Computed values

1. NbPt4 [I4/m]: r2SCAN meta-GGA unit cell volume (10 atoms) 156.2 Å³
2. Br6PdZn2 [C2/m]: optB86b-vdW unit cell volume 536.8 Å³, number of atoms in the cell 18, volume per atom 29.82 Å³
3. orthorhombic BaI2 [Pnma]: PBE+D3(BJ) unit cell volume (Z = 4) 495.9 Å³, volume per atom 41.32 Å³
4. FeO6Pb2V [Amm2]: r²SCAN+U unit cell volume (20 atoms) 254.8 Å³, volume per atom 12.74 Å³
5. Ba2Ga5LiMg2N8 [P2/m]: r2SCAN meta-GGA unit cell volume (Z = 2) 468.4 Å³
6. Ag2Nb3 [Fmmm]: PET-MAD-S 1.6 (machine-learned potential) unit cell volume 354.4 Å³, number of atoms in the cell 20, volume per atom 17.72 Å³
7. DyTaRh6 [Fm-3m]: r2SCAN meta-GGA unit cell volume (32 atoms) 484.5 Å³
8. GaInP2 [Pmn2_1]: DFT (PBEsol) unit cell volume 180.7 Å³, number of formula units Z 2, volume per atom 22.59 Å³
9. GeMo2NbSi5 [Cm]: r2SCAN meta-GGA unit cell volume 252.8 Å³, number of atoms in the cell 18
10. CoH6NaRb2 [P-3m1]: r2SCAN meta-GGA unit cell volume (Z = 1) 165.6 Å³
11. CeSn3 [Pm-3m]: r²SCAN0 unit cell volume (4 atoms) 106.6 Å³, volume per atom 26.65 Å³
12. HfO8W2 [C2/m]: HSE06 hybrid DFT unit cell volume (22 atoms) 374.2 Å³, volume per atom 17.01 Å³
13. titanite (CaO5SiTi) [C2/c]: r2SCAN meta-GGA unit cell volume (Z = 4) 368.3 Å³, volume per atom 11.51 Å³
14. orthorhombic perovskite O3SrZr [Pnma]: r²SCAN+rVV10 unit cell volume (20 atoms) 275.6 Å³, volume per atom 13.78 Å³
15. SnGe2C3 [Imm2]: PET-MAD-S 1.6 (machine-learned potential) unit cell volume (Z = 2) 158.9 Å³, volume per atom 13.24 Å³
16. Ag2SeSiTe2 [Cmc2_1]: PET-MAD-S 1.6 (machine-learned potential) unit cell volume (24 atoms) 679.8 Å³
17. NaAuGa3 [I4mm]: r2SCAN meta-GGA unit cell volume 197.3 Å³, number of atoms in the cell 10
18. LaF3 [P63/mmc]: DFT (PBEsol) unit cell volume 107.2 Å³, number of formula units Z 2, volume per atom 13.40 Å³
19. Al2Cu3Ni [P-3m1]: r2SCAN meta-GGA unit cell volume (Z = 1) 74.55 Å³, volume per atom 12.42 Å³
20. Ir3Ti4 [R-3]: DFT (PBEsol) unit cell volume (hexagonal axes) 613.4 Å³, number of formula units Z 6
21. 1T-Te2V [P-3m1]: DFT (PBE) (remark: doubtful) unit cell volume 81.98 Å³, number of atoms in the cell 3, volume per atom 27.33 Å³
22. AlZn [Fd-3m]: r2SCAN meta-GGA (remark: doubtful) unit cell volume 252.8 Å³, number of formula units Z 8, volume per atom 15.80 Å³
23. Pb3Se4Zn [I-42m]: MS-B86bl unit cell volume (Z = 2) 569.7 Å³
24. MoPb4Sn11Te16 [I4/mmm]: r²SCAN+rVV10 unit cell volume 2049 Å³, number of atoms in the cell 64
25. KIBr [C2/m]: MACE-MPA-0 (machine-learned potential) unit cell volume 580.9 Å³, number of atoms in the cell 12
26. Au3C4Nb8Sn [Imm2]: DFT (PBEsol) unit cell volume (Z = 2) 475.1 Å³, volume per atom 14.85 Å³
27. Si-III: HSE06 hybrid DFT unit cell volume (16 atoms) 289.6 Å³
28. Hg3MgTe4 [P-43m]: MACE-MPA-0 (machine-learned potential) unit cell volume (8 atoms) 291.7 Å³
29. F6SrZr [Cmme]: r2SCAN meta-GGA unit cell volume 440.6 Å³, number of atoms in the cell 32
30. Si3V5 [Pnma]: r2SCAN meta-GGA unit cell volume (Z = 4) 424.3 Å³
31. Bi2GeS5Sn [R3m]: rVV10 unit cell volume (hexagonal axes) 706.9 Å³, number of atoms in the cell 27
32. CrLaO4 [I4_1/a]: DFT (PBEsol) unit cell volume (Z = 4) 313.7 Å³